Simulation summary

sodium cobalt sulfide (Na<sub>2</sub>CoS<sub>2</sub>) (Ibam, orthorhombic)
functional: r2SCAN meta-GGA
average QTAIM charge of Na: 0.86 e
average QTAIM charge of Co: 0.80 e
average QTAIM charge of S: -1.26 e

sodium calcium magnesium fluoride (Na<sub>2</sub>CaMgF<sub>6</sub>) (P2<sub>1</sub>/c, monoclinic)
functional: r2SCAN meta-GGA
average QTAIM charge of Na: 0.91 e
average QTAIM charge of Ca: 1.66 e
average QTAIM charge of Mg: 1.79 e
average QTAIM charge of F: -0.88 e

copper magnesium oxide (CuMg<sub>31</sub>O<sub>32</sub>) (P4/mmm, tetragonal)
functional: r2SCAN+U
average QTAIM charge of Cu: 1.18 e
average QTAIM charge of Mg: 1.74 e
average QTAIM charge of O: -1.73 e

C<sub>13</sub>H<sub>14</sub>AgBF<sub>4</sub>N<sub>2</sub>S<sub>2</sub> (P-1, triclinic)
functional: r2SCAN+rVV10
average QTAIM charge of F: -0.87 e